First-principles data

crystal, symmetry, functional, remark, result
KCaBi, P4/nmm, SevenNet-0 (machine-learned potential), -, volume of the conventional unit cell 251.9 Å³; number of formula units Z 2; volume per atom 41.98 Å³
NbRuB, Pmma, r2SCAN, -, volume of the conventional unit cell 218.9 Å³; number of formula units Z 6; volume per atom 12.16 Å³
BaCuF5, Immm, r2SCAN, -, volume of the conventional unit cell (14 atoms) 191.9 Å³
WMo2Se4Te2, P3m1, HSE06+D3, -, volume of the conventional unit cell 200.0 Å³; number of atoms in the cell 9
ordered Ba0.5Sr0.5Ga2, P2/m, PBEsol, doubtful: it relaxed to a cell whose proportions differ from the given one's by over 8%, volume of the conventional unit cell 161.1 Å³; number of atoms in the cell 6; volume per atom 26.85 Å³
MnFeSe2, P-4m2, r2SCAN, -, volume of the conventional unit cell 100.4 Å³; number of atoms in the cell 4; volume per atom 25.09 Å³
Pd5B, P21/c, r2SCAN, -, volume of the conventional unit cell (24 atoms) 331.9 Å³
C12Cl8N4S2, C2/m, vdW-DF-C09, doubtful: it relaxed to a cell whose proportions differ from the given one's by over 8%, volume of the conventional unit cell (52 atoms) 813.8 Å³